VTiO₄ in Pmmm, orthorhombic was studied in PBEsol, where its unit cell volume equals 240.3 Å³ and its number of formula units Z equals 4.

Within PBE, SnC in R3m, rhombohedral is found to have a unit cell volume (hexagonal axes, Z = 33) of 1085 Å³ and a volume per atom of 16.44 Å³.

Within PET-OMAD-S (machine-learned potential), ZnPd₆La₂ in P3̄m1, trigonal is found to have a unit-cell volume of 167.3 Å³, a number of atoms in the cell of 9 and a volume per atom of 18.59 Å³.

Within r2SCAN-L, PtSnMo₆ in Pm3̄, cubic is found to have a volume of the unit cell of 129.5 Å³ and a number of atoms in the cell of 8.

Within r2SCAN+rVV10, Bi₂SnAgK₄ in Pma2, orthorhombic is found to have a volume of the unit cell (16 atoms) of 586.2 Å³.

Li₂NaO₉ in Imm2, orthorhombic was studied in PBEsol, where its cell volume (24 atoms) equals 252.4 Å³.

orthorhombic PdGe was studied in PBEsol, where its unit-cell volume (8 atoms) equals 126.6 Å³ and its volume per atom equals 15.83 Å³.

YMn4Ni5In2 in P4/mbm was studied in PBE, where its unit cell volume (Z = 2) equals 358.6 Å³.